Calculated properties

According to r2SCAN+rVV10, NaSbI4 [No. 12] has a conduction-band mass along the layers of 0.31 m0, an electron effective mass for density of states calculations of 0.52 m0, a Nc at room temperature of 9.3e+18 cm⁻³, an energy of the next conduction band above the lowest one of 0.49 eV, an effective mass of a hole (m*h) of 1.5 m0 and a hole effective mass parallel to the layers of 1.5 m0.
According to r2SCAN+rVV10, BeSn2F6 [No. 15] has a conduction-band mass along the layers of 1.4 m0, an electron effective mass for density of states calculations of 2.2 m0, a Nc at room temperature of 8.3e+19 cm⁻³, an energy of the next conduction band above the lowest one of 0.51 eV, an effective mass of a hole (m*h) of 4.0 m0 and a hole effective mass parallel to the layers of 5.3 m0.